DFT results

| Compound | Space group | Case | Method | Remark | Result |
|---|---|---|---|---|---|
| HfZn8Si7Sb16 | I-4 | (110) surface | r2SCAN | - | specific surface energy 0.76 J m-2 |
| ClHfN | R3̄m, #166 | - | optB88-vdW | doubtful: it relaxed to a cell whose proportions differ from the given one's by over 8% | cell volume per atom 16.9 Å³/atom |
| Al₃As₂Sb | Cmc2₁, #36 | - | HSE06 | - | calculated VBM–CBM gap 1.88 eV |
| Mn₂Ni₃ | R3̄m, #166 | biaxially strained by -1.2% in the (101̄0) plane | PBEsol+DMFT | - | maximum long-time d-shell magnetic moment in the paramagnetic phase 0.574 Bohr magnetons; largest unscreened (instantaneous) d-shell local moment 2.123 Bohr magnetons; quasiparticle mass renormalization 1.788 |
| Al₄La₄O₁₅SrTi | Pmma, #51 | - | r2SCAN | - | splitting of the top two valence bands 0.00 eV |
| CrGa₂O₈Te | Cmmm, #65 | biaxially strained by -2.4% in the (001) plane | TM | - | maximum site-projected spin moment 1.959 Bohr magnetons; strain energy 14.90 meV atom⁻¹; average in-plane stress (tensile positive) -9.502 GPa |
| Rb3NaPb4 | Cmcm | - | r2SCAN+rVV10 | - | magnetic moment 0.00 Bohr magnetons per atom |
| GaPd₈Sn₂ | Immm, #71 | - | r2SCAN | - | ε2^inter(3 eV) 9.0; ε2^inter(5 eV) 5.9 |
| CrF₆In₂ | C2/m, #12 | - | r2SCAN+U+rVV10 | - | cell volume per atom 14.3 Å³/atom |
| B₂H₈Mg | P4₂nm, #102 | - | r2SCAN | - | magnitude of e²qQ/h at the B site 0.411 MHz; max. NQR freq. (B) 0.224 MHz |
| langasite-type Ca₃Ga₃O₁₄Si₂Ta | - | - | r2SCAN | - | Froehlich coupling parameter of the electron polaron 4.39; electron polaron binding energy 223 meV; average ħω_LO 47 meV |
| Al₃InLa₄ | R3̄m, #166 | - | r2SCAN | - | density of states at the Fermi level 0.31 per eV per atom |